[r2SCAN+rVV10] tin molybdenum oxide SnMoO4 in I41/a: total spin moment per formula unit = 0.00 μB
[DFT (PBEsol)] manganese cobalt boride MnCoB in Ima2: total spin moment per formula unit = 2.19 μB
[DFT (r2SCAN)] manganese rhodium bismuth antimonide Mn4Rh4Bi3Sb in P-43m (remark: another spin order may be lower): total spin moment per formula unit = 15.17 μB
[hybrid DFT (HSE06)] Lu2SiPO6N in Cm: total spin moment per formula unit = 0.00 μB
[DFT (r2SCAN)] cesium technetium bromide Cs2TcBr6 in Fm-3m: total spin moment per formula unit = 0.00 μB
[DFT (PBE)] needle-like SrHfSe3 in Pnma: total spin moment per formula unit = 0.00 μB
[DFT-LDA] PbO-type iron telluride (remark: other calculations of this phase find no net moment): total spin moment per formula unit = 1.94 μB
[DFT (r2SCAN)] Cr5CsTe2Se6 in C2/m: total spin moment per formula unit = 15.00 μB
[DFT (r2SCAN)] lithium manganese carbide LiMn2C2 in I4/mmm (remark: the magnetic order is undecided): total spin moment per formula unit = 3.17 μB
[PBE+U] potassium cobalt vanadium fluoride K2CoVF8 in Cmme (remark: another spin order may be lower): total spin moment per formula unit = 4.00 μB
[DFT (PBE)] calcium yttrium scandium oxide CaYScO4 in Imma: total spin moment per formula unit = 0.00 μB
[DFT (PBE)] cubic barium yttrium tantalate: total spin moment per formula unit = 0.00 μB
[DFT (PBEsol)] zirconium copper silicide Zr3Cu4Si4 in Immm: total spin moment per formula unit = 0.00 μB
[DFT (r2SCAN)] rhodium manganese silicide Rh2MnSi in P4/mmm: total spin moment per formula unit = 0.00 μB
[DFT (r2SCAN)] Sc2Zn3Ga in Fmmm: total spin moment per formula unit = 0.55 μB
[r2SCAN+D4] AuSe in P2/m: total spin moment per formula unit = 0.00 μB